crystal; symmetry; system; theory; remark; result
L21 Pd2MnAl; -; -; r2SCAN+SOC; -; total spin magnetisation (μ₀M_spin) 0.87 T
La3Ni4InGa; Cm; -; SOGGA; doubtful: it includes the strain energy of another functional's geometry; formation energy per atom -0.43 eV per atom
4M-YSeF; -; hole transport; r2SCAN+SOC; -; "absolute Seebeck coefficient S(T = 900 K) at doping level N = 1e+18 cm⁻³ 613 μV/K; absolute Seebeck coefficient S(T = 900 K) at doping level N = 1e+19 cm⁻³ 416 μV/K; absolute Seebeck coefficient S(T = 900 K) at doping level N = 1e+20 cm⁻³ 225 μV/K; absolute Seebeck coefficient S(T = 900 K) at doping level N = 1e+21 cm⁻³ 88 μV/K"
Zr2CBi; R-3m; -; r²SCAN; -; worst-axis ρ0λ 34.2 ×10⁻¹⁶ Ω m²
Cu3Ni; R-3m; -; PET-OMat-S (machine-learned potential); -; lowest zone-center optical phonon frequency (negative if imaginary) -27.70 1/cm
TiSnPtTe6; Cm; -3.6% biaxial strain in the (010) plane, other dimensions held; HSE06; -; density of electronic states g(E) within roughly 0.2 eV on either side of the Fermi level 0.070 states/eV per atom
LaY2Sn; P4mm; -; r²SCAN; -; formation energy per atom -0.44 eV per atom
W2NbMo5; C2/m; -; PBEsol; -; "density of electronic states g(E) within roughly 0.2 eV on either side of the Fermi level 0.525 states/eV per atom; Voigt–Reuss–Hill shear modulus 115.7 GPa; VRH Young's modulus 305.0 GPa; VRH Poisson's ratio 0.318; vL (polycrystal) 5.897 km s⁻¹; transverse sound velocity vt of the polycrystalline aggregate 3.045 km s⁻¹"
TiMnRh6; P4/mmm; -; r²SCAN; -; electronic DOS at the Fermi energy 0.86 per eV per atom
LaScIrO6; P-31c; -; r²SCAN; -; "elastic stiffness constant C11 229 GPa; elastic stiffness constant C12 121 GPa; elastic stiffness constant C13 102 GPa; elastic stiffness constant C33 156 GPa; elastic stiffness constant C44 54.7 GPa; elastic stiffness constant C15 18.1 GPa"
In2BiTe; P4/mmm; -; PBEsol; -; "single-crystal elastic constant C13 14.88 GPa; single-crystal elastic constant C33 123.2 GPa; single-crystal elastic constant C44 16.78 GPa; VRH Poisson's ratio 0.302"
ScIr2Al; P4/mmm; -; r²SCAN; -; "principal component of the electric field gradient at the scandium site -0.21 ×10²¹ V/m²; Sc quadrupolar asymmetry parameter ηQ 0.00; abs(CQ) for Sc 1.14 MHz; highest Sc NQR frequency 0.244 MHz; principal component of the electric field gradient at the aluminum site 0.99 ×10²¹ V/m²; Al quadrupolar asymmetry parameter ηQ 0.00"
TaSn3S4Se4; P2/m; -; r2SCAN+SOC; -; density of electronic states g(E) within roughly 0.4 eV on either side of the Fermi level 0.163 states/eV per atom
Ag5Cu3; P2/m; -; r²SCAN; -; "length of lattice vector a 6.936 Å; cell length b 2.825 Å; length of lattice vector c 6.981 Å; theoretical density 10.01 g/cc; mean nearest-neighbor separation 2.608 Å; ∠(a, c) of the conventional cell 117.7 deg"
Ta2Fe2SnTe; P-4m2; (101)-oriented surface, nonmagnetic calculation; r2SCAN+rVV10; may be polar; surface energy 2.32 J/m2
AgCu2SbS4; I-42m; -; r²SCAN; -; "real permittivity ε′ at 633 nm 7.7; imaginary part of the dielectric constant at a wavelength of 633 nm 4.5"